First-principles data

Within PBEsol, Rh6ThYH2 [Fm-3m, No. 225] is found to have a logarithmic mean energy of the phonons that couple of 20.7 meV, a London penetration depth without defects of 41 nm, a coherence length without defects of 2298 nm and a product of λ and the phonons' mean square energy of 291 meV².